First-principles data

Calculations on MgZnHgO3 (P2/m) with PET-OMAD-S+D3(BJ) (machine-learned potential) yield a cell volume V of 138.1 Å³ and a number of formula units Z of 2. Calculations on La<sub>2</sub>Zn<sub>3</sub>P<sub>4</sub> (Pmc2<sub>1</sub>) with r2SCAN+rVV10 yield a cell volume V of 735.5 Å³ and a number of atoms in the cell of 36. Calculations on TaNbRu<sub>5</sub>Pt (Pmm2) with PBE yield a cell volume V (8 atoms) of 119.2 Å³ and a volume per atom of 14.90 Å³. Calculations on Nb<sub>2</sub>MoIr (Fm-3m) with SOGGA11 yield a cell volume V (Z = 4) of 259.8 Å³ and a volume per atom of 16.24 Å³.